Calculated properties

compound, symmetry, theory, result
Y5SiTe4, I4/m, r²SCAN+rVV10, unit cell volume (Z = 2) 565.4 Å³
barium titanium sulfide, "P4mm, No. 99", DFT-PBEsol, unit cell volume 108.0 Å³; number of atoms in the cell 5
half-Heusler MgNiSb, -, DFT-r2SCAN, unit cell volume 219.6 Å³; number of atoms in the cell 12
Hf4CN3, "P-3m1, No. 164", r²SCAN+SOC, unit cell volume 94.66 Å³; number of atoms in the cell 8
YIr2Ge2, "P4/nmm, No. 129", SOGGA11, unit cell volume (Z = 2) 181.9 Å³
TlIrO4, "P2/m, No. 10", vdW-DF3-opt2, unit cell volume (Z = 1) 76.26 Å³; volume per atom 12.71 Å³
Nb2Rh2InSb, "I-42d, No. 122", MS0, unit cell volume 462.4 Å³; number of formula units Z 4
BeAg2SnTe3Se, "P1, No. 1", DFT-HSE06, unit cell volume (8 atoms) 230.6 Å³; volume per atom 28.83 Å³